- CaCO3 (space group Ama2): DFT-HSE06 calculated least direct gap 7.05 eV, density 2.66 g/cm³, energy above competing phases 48 meV/atom [experimental value: CaCO3 (phase not stated): density 2700 kg/m³ (biological mineral)]
- InOF (space group #70): DFT-HSE06 calculated least direct gap 3.11 eV
- Bi2MoO6 (space group #42): DFT-HSE06 calculated least direct gap 3.39 eV
- K4PdSe4 (space group Ama2): r²SCAN+rVV10 calculated least direct gap 0.93 eV
- Rb2KSc(BO3)2 (space group #164): DFT-HSE06 calculated least direct gap 4.94 eV
- CdZr(BO3)2 (space group #148): DFT-HSE06 calculated least direct gap 6.09 eV
- Tl2HfF6 (space group #38): DFT-HSE06 calculated least direct gap 5.45 eV, density 7.08 g/cm³, energy above competing phases 85 meV/atom
- BaGe2S5 (space group #8): HSEsol calculated least direct gap 2.68 eV, density 3.84 g/cm³, energy above competing phases 38 meV/atom [experimental value: BaGe2S5 (cubic, Fd-3m): density 3.48 g/cm³]